Crystal & Symmetry & Functional & Result \\
\hline
Mg$_{2}$Pb$_{2}$SSe$_{3}$ & P3m1, no. 156 & SCAN & cell volume (8 atoms) 247.7 Å³; volume per atom 30.96 Å³ \\
Cr$_{3}$C & Immm, no. 71 & HSE06 & volume of the conventional unit cell 78.92 Å³; number of formula units Z 2 \\